First-principles data

Task: estimate the r²SCAN with HSE06 band edges result for an aluminum atom occupying a zirconium lattice site (Al_Zr) in ferroelectric orthorhombic ZrO2 (under the most favorable growth conditions for the defect) (remark: further charges may be stable).
Answer: formation energy with the Fermi level at midgap 1.09 eV

Task: estimate the r²SCAN with HSE06 band edges result for a beryllium vacancy defect (Vac_Be) in zincblende BeS [F-43m] (under the most favorable growth conditions for the defect).
Answer: formation energy with the Fermi level at midgap 1.42 eV

Task: estimate the r²SCAN+rVV10 with HSE06 band edges result for a dysprosium vacancy defect (Vac_Dy) in Cs1 Dy1 S4 [P4/nbm] (under the most favorable growth conditions for the defect) (remark: further charges may be stable).
Answer: formation energy with the Fermi level at midgap 1.27 eV

Q: What does r²SCAN with HSE06 band edges give for the nitrogen self-interstitial (N_i) in As1 Mg2 N3 [Cmc21] (in equilibrium with the competing phases the host would decompose into) (remark: further charges may be stable)?
A: The formation energy with the Fermi level at midgap is 4.21 eV.

Task: estimate the r²SCAN with HSE06 band edges result for a bromine atom occupying a sulfur lattice site (Br_S) in H1 K2 S4 Sb1 Zn1 [P-1] (2i site, fractional coordinates 0.01, 0.8, 0.29, in equilibrium with the competing phases the host would decompose into).
Answer: formation energy with the Fermi level at midgap 1.69 eV

Task: estimate the r²SCAN with HSE06 band edges result for an oxygen atom occupying a selenium lattice site (O_Se) in B2 Ba1 Se6 [Cmce] (8f (0, 0.1, 0.36), growth conditions giving the lowest defect formation energy) (remark: further charges may be stable).
Answer: formation energy with the Fermi level at midgap 0.88 eV

Task: estimate the r²SCAN+rVV10 with HSE06 band edges result for a gallium vacancy defect (Vac_Ga) in Cu2 Ga2 S1 Te3 [C2] (under the most favorable growth conditions for the defect) (remark: further charges may be stable).
Answer: formation energy with the Fermi level at midgap 1.03 eV

Task: estimate the r²SCAN with HSE06 band edges result for a calcium vacancy defect (Vac_Ca) in Ca2 Mg1 O3 [P-3m1] (under the most favorable growth conditions for the defect).
Answer: formation energy with the Fermi level at midgap -0.18 eV